Simulation summary

LiCl₂ (P1̄) by DFT-PBEsol => volume of the unit cell (6 atoms) 135.6 Å³